DFT results

Q: What does r2SCAN give for Zr2V3Ru (P63/mmc, #194)?
A: The elastic constant (C11) is 247 GPa, the elastic constant (C12) is 107 GPa, the elastic constant (C13) is 122 GPa, the elastic constant (C33) is 262 GPa and the elastic constant (C44) is 26.9 GPa.

Task: estimate the r2SCAN result for NbNi6Al (P4/mmm, #123).
Answer: highest phonon energy 43 meV

Q: What does r2SCAN give for Tl2Mo7O22 (C2/c, #15)?
A: The nearest neighbours (Mo–O) is 1.70 Å and the nearest neighbours (Tl–O) is 2.71 Å.

Task: estimate the r²SCAN+U result for MgMnTeO6 (P312, #149).
Answer: formation energy -1.9 eV/atom

Task: estimate the PBEsol result for NaBrF2 (P63/mmc, #194) (-0.5% uniaxial deformation along [0001]).
Answer: volume 18 Å³/atom

Task: estimate the r2SCAN result for Cu8Sb (I4/mmm, #139) (remark: metallic, and in good metals electrons carry most of the heat).
Answer: bulk over shear modulus 3.46, longitudinal sound speed 4.62 km/s, transverse sound speed 2.11 km/s, mean sound speed 2.38 km/s, Debye temperature 304 K and minimum lattice thermal conductivity 0.90 W/(m K)

Q: What does r²SCAN+rVV10 give for YCuMnTe3 (Cmcm, #63)?
A: The energy above hull is 83 meV/atom, the cohesive energy is 4.07 eV/atom, the density is 5.79 g/cm³ and the formation energy with spin-orbit coupling is -0.816 eV/atom.

Q: What does r2SCAN give for LuMgF5 (P21/c, #14)?
A: The shear modulus is 26 GPa and the Young's modulus is 69 GPa.

Q: What does PBEsol give for NbS (I41md, #109)?
A: The density of states within about 0.2 eV of the Fermi level is 0.555 states/eV per atom, the mean Fermi velocity is 4.698 10⁵ m/s, the shear modulus (Hill average) is 105.6 GPa, the Young's modulus (Hill average) is 269.7 GPa, the elastic constant C11 is 342.9 GPa and the elastic constant C12 is 152.0 GPa.

Q: What does r2SCAN give for Rb3Tl2PuO6 (C2/m, #12)?
A: The electron density of states mass is 6.5 m_e, the effective density of conduction states at 300 K is 4.1e+20 per cm³, the distance to the next conduction band of its spin is 0.09 eV, the distance to the conduction bottom of the other spin is 0.14 eV, the hole mass is 2.4 m_e and the hole density of states mass is 3.8 m_e.

Q: What does r2SCAN give for Nb2Co2Ga (P4/mbm, #127)?
A: The plasma frequency is 2.48 eV, the rms Fermi velocity is 2.79 ×10⁵ m/s, the resistivity times mean free path is 23.5 ×10⁻¹⁶ Ω m², the lowest plasma frequency is 2.22 eV, the highest plasma frequency is 2.94 eV and the resistivity times mean free path along best axis is 17.0 ×10⁻¹⁶ Ω m².

Task: estimate the r²SCAN with HSE06 band edges result for O vacancy in CaGeO3 (I41/a) (site 16f at 0.07 0.33 0.03) (remark: further charges may be stable).
Answer: transition level above valence band (+2/0) 2.75 eV and transition level below conduction band (+2/0) 1.82 eV

Task: estimate the r2SCAN result for Sc4RuPd3 (P4/mmm, #123).
Answer: plasma frequency 5.41 eV, rms Fermi velocity 6.53 ×10⁵ m/s, resistivity times mean free path 11.6 ×10⁻¹⁶ Ω m², lowest plasma frequency 4.85 eV, highest plasma frequency 6.39 eV and resistivity times mean free path along best axis 9.10 ×10⁻¹⁶ Ω m²

Task: estimate the r2SCAN result for C2H10N2O8P2Zn2 (C2/c, #15).
Answer: r2SCAN gap without the coupling 4.97 eV

Q: What does HSE06 give for a complex of fluorine on the oxygen site and phosphorus on the silicon site in zircon-type ZrSiO4?
A: The metastable transition level above valence band (+2/+1) is 4.49 eV, the metastable transition level below conduction band (+2/+1) is 1.96 eV, the metastable transition level above valence band (+1/0) is 3.22 eV, the metastable transition level below conduction band (+1/0) is 3.23 eV, the metastable transition level above valence band (-1/-2) is 5.30 eV and the metastable transition level below conduction band (-1/-2) is 1.15 eV.

Q: What does rev-vdW-DF2 give for Ca4Cl3FAt4 (I-42m, #121)?
A: The calculated band gap is 2.9 eV.

Q: What does HSE06 give for the Se 3d5/2 level in gamma-SeO2 (Pmc21, #26)?
A: The binding energy from the valence band top is 55.62 eV.

Task: estimate the HSE06 result for SrNiSi2 (R-3m, #166).
Answer: formation energy -0.6 eV/atom

Task: estimate the r2SCAN result for Y3ScO6 (Ia-3).
Answer: nearest neighbours (Sc–O) 2.17 Å and nearest neighbours (Y–O) 2.25 Å

Task: estimate the r²SCAN+U+rVV10 result for the (001) surface plane of Rb2MnCl4 (I4/mmm, #139) (top layer Cl, then Rb, from the bulk band edges).
Answer: surface electron affinity 1.0 eV

Q: What does r2SCAN give for MgIn3Sn (P21/c)?
A: The formation energy is 0.0 eV/atom.

Task: estimate the r²SCAN+U result for Sr2CoPdO4 (Pc, #7).
Answer: volume 14 Å³/atom

Task: estimate the r2SCAN result for Y2NiIrZn (Imm2, #44).
Answer: bulk modulus 111 GPa

Q: What does r2SCAN give for Ca8Mg2Ga (C2/m, #12)?
A: The log moment slope with log volume is 2.55 and the hydrostatic bulk modulus is 22.6 GPa.